Calculated properties

| Formula | Symmetry | Case | Theory | Remark | Result | measured |
|---|---|---|---|---|---|---|
| Ni3In4Sn | P4mm | - | r2SCAN | - | volume per atom 18.2 Å3/atom | - |
| SiC (silicon carbide) | C2/m | - | PBE0 | - | theoretical VBM–CBM gap 1.73 eV | SiC (6H, P63mc): band gap = 3.0 eV (indirect) |
| LaZn | Pnma | - | r2SCAN | - | principal EFG component Vzz at the La site 9.49 ×10²¹ V/m²; asymmetry parameter η of the La EFG tensor 0.71; La quadrupolar coupling magnitude 47.3 MHz; highest zero-field quadrupole resonance frequency of the La nuclei 9.58 MHz; principal EFG component Vzz at the Zn site 5.80 ×10²¹ V/m²; asymmetry parameter η of the Zn EFG tensor 0.35 | - |
| YSc3Hf2N6 | C2/m | - | r2SCAN | - | Fermi-level DOS including spin-orbit effects 0.18 per eV per atom; SOC-corrected cohesive energy 6.82 eV atom⁻¹ | - |
| ordered Ga0.75Al0.25Sb | P-43m | Si_Al | HSE06 | further charges may be stable | (1+/0) donor level above the valence band 1.05 eV; (1+/0) donor level below the conduction band 0.01 eV | - |
| C2N2 (dicyanogen) | Pbca | +2% isotropic strain within the (001) plane | HSE06+D3 | - | a 6.266 Å; lattice parameter b 7.313 Å; cell length c 6.241 Å; ρ_calc 1.209 g/cm^3; ⟨dNN⟩ 1.153 Å; shortest N nearest-neighbour distance 1.153 Å | - |
| SrMg2Sn2O7 | I4/mmm | - | r2SCAN | - | single-crystal elastic constant C11 304 GPa; single-crystal elastic constant C12 107 GPa; single-crystal elastic constant C13 88.3 GPa; single-crystal elastic constant C33 247 GPa; single-crystal elastic constant C44 83.9 GPa; single-crystal elastic constant C66 103 GPa | - |
| Ba4Sb2O | I4mm | - | r2SCAN | signs depend on the cell's orientation | SHG coefficient d33 39.9 pm/V; SHG coefficient d31 -16.5 pm/V | - |
| BaNb2O4 | Pbcm | H_i, at the allowed chemical potentials that minimize its formation energy | r²SCAN with HSE06 band edges | - | formation energy for EF in the middle of the band gap 0.70 eV | - |
| SnGe11 | P31m | Si substituting for Ge (site 3 of 5), 1 in 66 | r2SCAN | - | substitution energy E_sub 0.11 eV | - |
| RuZn2Ga | P21/m | - | r2SCAN | - | Ru 4d projected DOS at the Fermi level (states/eV per Ru atom) 0.51; Zn 3d projected DOS at the Fermi level (states/eV per Zn atom) 0.010; Ga 4s projected DOS at the Fermi level (states/eV per Ga atom) 0.033; Ga 4p projected DOS at the Fermi level (states/eV per Ga atom) 0.22 | - |
| beta-NaFeO2-type magnesium tin nitride | - | V_N, site 4a: 0.09 0.13 0.38 | DD-RSH-CAM | - | (3+/2+) triple donor level above the valence band 0.41 eV; (3+/2+) triple donor level below the conduction band 2.29 eV; (2+/1+) double donor level above the valence band 0.53 eV; (2+/1+) double donor level below the conduction band 2.18 eV; (1+/0) donor level above the valence band 2.66 eV; (1+/0) donor level below the conduction band 0.05 eV | - |
| KNa3Al4Si4O16 | P21 | - | r²SCAN+rVV10 | - | formation enthalpy -3.03 eV atom⁻¹ | - |
| LaInS3 | Pnma | In on S's site, site 4c at 0.35 0.25 0.51 | r²SCAN with HSE06 band edges | further charges may be stable | unpaired-electron count n_unp at a net charge of +3 0.00; unpaired-electron count n_unp at a net charge of +2 1; unpaired-electron count n_unp at a net charge of 0 1; unpaired-electron count n_unp at a net charge of -1 0.00 | - |
| BaCa3Cu | Pm-3m | - | r2SCAN | - | number of electrons in occupied 5p states per Ba atom 6.0; EF-referenced center of mass of the occupied Ba 5p partial DOS -14.75 eV; number of electrons in occupied 3d states per Cu atom 9.9; EF-referenced center of mass of the occupied Cu 3d partial DOS -3.10 eV | - |
| BaMnIrP2 | I-4m2 | - | r2SCAN | - | average volume of barium atoms by Bader partitioning 25.7 Å^3; average volume of manganese atoms by Bader partitioning 11.2 Å^3; average volume of iridium atoms by Bader partitioning 20.6 Å^3; average volume of phosphorus atoms by Bader partitioning 21.1 Å^3 | - |
| LiB(OH)4 (lithium metaborate dihydrate) | Pbca | - | r2SCAN | - | maximum phonon wavenumber 3623 1/cm; highest zone-center longitudinal optical phonon frequency 3623 1/cm; mean phonon frequency 1019 1/cm; Debye temperature from the mean phonon frequency 1955 K; largest phonon band gap 1898 1/cm; phonon zero-point energy EZP 189.5 meV/atom | - |
| C9H10BF4NO2 | P-1 | - | r²SCAN+rVV10 | - | energy above the convex hull 154 meV/atom; cohesive energy 5.00 eV atom⁻¹; ρ_calc 1.66 g/cm^3 | - |
| Pb5Zr4TiO15 (PZT 80/20) | Cm | - | r2SCAN | - | distance between the nearest titanium and oxygen atoms 1.83 Å; distance between the nearest zirconium and oxygen atoms 2.03 Å; distance between the nearest lead and oxygen atoms 2.40 Å | - |
| In2Sb2Se3Te3 | C2/m | - | r²SCAN+D4+SOC | doubtful: it includes the strain energy of another functional's geometry | formation enthalpy -0.32 eV atom⁻¹ | - |
| GaAl3P2Sb2 | P-4m2 | +2% strain along [001], no Poisson relaxation | r2SCAN | - | E_strained − E_unstrained 3.116 meV/atom; σ (uniaxial, tension positive) 2.023 GPa | - |
| AlO (aluminium monoxide) | I4/mmm | - | PBEsol+D3(BJ)-ATM | - | theoretical VBM–CBM gap 2.60 eV | - |
| V3O5F | Pmn21 | - | r2SCAN | - | magnetic moment 0.44 μB/atom | - |
| RbYSnTe3 | P21/m | - | r²SCAN+rVV10 | - | energy above the convex hull 24 meV/atom; cohesive energy 3.87 eV atom⁻¹; ρ_calc 4.91 g/cm^3; ΔEf with SOC -1.169 eV atom⁻¹ | - |